formula & symmetry & functional & calculated smallest valence-to-conduction band gap at the same k-point [eV] \\
\hline
Ag$_2$SiSe$_3$ & Cmc2$_1$, #36 & PBEsol & 0.671 \\